Computed values

At the spin-polarised G₀W₀@r2SCAN (with r2SCAN+U's spin-orbit coupling added) level, the cadmium iron fluoride CdFe$_2$F$_6$ (space group P4$_2$/mnm, #136) (start: r²SCAN) shows a band gap by G0W0 from r2SCAN with spin-orbit coupling of 3.21 eV, a splitting of the conduction edge between the spins by G0W0 from r2SCAN with spin-orbit coupling of 0.00 eV and a margin from the conduction edge up to the lowest empty d level by G0W0 from r2SCAN with spin-orbit coupling of 2.01 eV.